Simulation summary

Task: estimate the r²SCAN result for GaIn₂Zn (space group P4/mmm, no. 123).
Answer: mean Bader charge (Zn) -0.07 e, mean Bader charge (In) 0.08 e and mean Bader charge (Ga) -0.09 e